Computed values

VHg (space group R$\bar{3}$m) by WC (remark: not the ground state) -> DOS near E$_F$ (about ±0.2 eV) 1.423 states/eV per atom, Fermi-surface average of v$_F$ 2.682 10⁵ m/s, maximum site-projected spin moment 0.000 μ_B
Tl$_3$Co(NO$_2$)$_6$ (space group Fm$\bar{3}$) by r²SCAN+U -> average Tl vibrational frequency ω$_{av}$ 39 cm⁻¹, average Co vibrational frequency ω$_{av}$ 329 cm⁻¹, average N vibrational frequency ω$_{av}$ 819 cm⁻¹, average O vibrational frequency ω$_{av}$ 438 cm⁻¹
Al1 N1, bismuth dopant on an aluminum site, 1 in 36 by r²SCAN+rVV10 -> substitutional energy 7.63 eV
CoNiPt2 (space group P-6m2), on the lattice of CoNiCu2 by PBEsol+DMFT -> largest paramagnetic-state d-shell local moment at long times 0.874 μ_B, largest instantaneous d-shell magnetic moment 1.618 μ_B, mass enhancement factor 1.911
Sc(HPO$_4$)(H$_2$PO$_4$)·H$_2$O (space group P2$_1$/c) by r2SCAN -> O 2p orbital occupancy per atom 5.0, occupied O 2p band centre relative to the VBM -3.02 eV
C$_{15}$H$_{17}$N$_3$O$_3$S (space group P$\bar{1}$) by r²SCAN+rVV10 -> C 2p orbital occupancy per atom 2.7, occupied C 2p band centre relative to the VBM -5.79 eV, H 1s orbital occupancy per atom 0.7, occupied H 1s band centre relative to the VBM -6.21 eV, O 2p orbital occupancy per atom 4.2, occupied O 2p band centre relative to the VBM -4.95 eV
C$_{10}$H$_6$O$_2$N$_2$F$_6$ (space group P$\bar{1}$) by r²SCAN+rVV10 -> m$_e$* at 27° from [110] 1.4 m_0, m$_e$* at 12° from [11$\bar{1}$] 3.5 m_0, m$_e$* at 4° from [1$\bar{1}$0] 20 m_0
Li3MnGe4As2 (space group Pmmn) by r2SCAN -> highest magnetic moment on any atom 3.89 μ_B, saturation magnetisation μ_0M_s 0.00 T, Fermi-level spin polarization magnitude 0.00 %, energy of the lowest non-ferromagnetic order relative to the ferromagnetic state -493 meV per magnetic atom
Rb2CeCu3Te5 (space group C2/m) by r²SCAN+rVV10 -> local magnetic moment on Ce 0.92 μ_B
CmO$_2$ (space group Fm$\bar{3}$m) by r2SCAN -> mean net Bader charge per curium atom 2.34 e, mean atoms-in-molecules (AIM) charge on O -1.17 e
K$_2$CaCu$_3$F$_{12}$ (space group C2/m) by r2SCAN -> V/N 14.3 Å³ per atom
B2 GdAg by r2SCAN (remark: metallic, and in good metals electrons carry most of the heat) -> Pugh's ductility index (B/G) 2.43, longitudinal sound velocity v$_L$ 3.43 km s⁻¹, transverse wave speed c$_T$ 1.77 km s⁻¹, Debye velocity 1.98 km s⁻¹, θ$_{Debye}$ 203 K, minimum lattice thermal conductivity 0.46 W m-1 K-1